DFT results

Calculations on SrZnGaN [No. 129] with r²SCAN (remark: doubtful) yield a density of states within about 0.2 eV of the Fermi level of 0.262 states/eV per atom.
With HSE06, we obtain for Ti2IrAl3 [No. 166] a density of states within about 0.2 eV of the Fermi level of 0.424 states/eV per atom, a shear modulus (Hill average) of 108.9 GPa, a Young's modulus (Hill average) of 267.0 GPa, an elastic constant C11 of 281.9 GPa, an elastic constant C12 of 85.68 GPa and an elastic constant C13 of 97.00 GPa.
Calculations on Cr2Ir3Pt3 [Fmmm] with r²SCAN yield a density of states within about 0.2 eV of the Fermi level of 0.911 states/eV per atom, a spin polarisation near the Fermi level of 53.18 % and a largest spin moment on one atom of 2.819 μB.
Calculations on Pt3Pd2 [No. 164] with MS0 yield a density of states within about 0.2 eV of the Fermi level of 1.624 states/eV per atom.
With PBEsol, we obtain for La2YO2 [No. 139] (uniaxially strained by +2.4% along [100]) a density of states within about 0.2 eV of the Fermi level of 1.518 states/eV per atom, an energy relative to the unstrained cell of 3.764 meV/atom and a uniaxial stress, positive in tension of 1.641 GPa.
Calculations on La2SbO2 [No. 139] with r²SCAN yield a density of states within about 0.2 eV of the Fermi level of 0.168 states/eV per atom.
With PBEsol, we obtain for Ta8Si [No. 139] a density of states within about 0.2 eV of the Fermi level of 0.890 states/eV per atom.
With PBEsol, we obtain for MnP-type WP [Pnma] (+0.75% uniaxial strain along [010]) a density of states within about 0.2 eV of the Fermi level of 0.397 states/eV per atom, an energy relative to the unstrained cell of 0.624 meV/atom and a uniaxial stress, positive in tension of 1.961 GPa.